{"compound": "tetragonal Ga2Ni9Co", "space_group": "P4/mmm, #123", "method": "r²SCAN", "Im ε_inter at ħω = 3 eV": 11, "Im ε_inter at ħω = 5 eV": 6.0}
{"compound": "YRhZn", "space_group": "Pnma", "method": "r²SCAN", "Im ε_inter at ħω = 3 eV": 15, "Im ε_inter at ħω = 5 eV": 5.4}